With LAK, we obtain for the cobalt carbide Co2C (space group Pnnm, #58) (-1.5% equibiaxial strain in (001)) a density of states N(E) averaged over approximately E_F ± 0.2 eV of 0.914 states/eV per atom, an E_strain of 5.472 meV/atom and a direction-averaged in-plane stress σ_ip (positive for tension) of -6.823 GPa.
With HSE06 hybrid DFT, we obtain for intermetallic ErZrCo2 (space group Fm-3m, #225) ((110) biaxial strain, ε_∥ = +3%, ε_⊥ = 0) a density of states N(E) averaged over approximately E_F ± 0.2 eV of 0.488 states/eV per atom, a spin polarisation of the electronic states near the Fermi level of 20.07 %, a largest local magnetic moment (spin contribution) of 2.724 Bohr magnetons, an E_strain of 21.17 meV/atom and a direction-averaged in-plane stress σ_ip (positive for tension) of 5.736 GPa.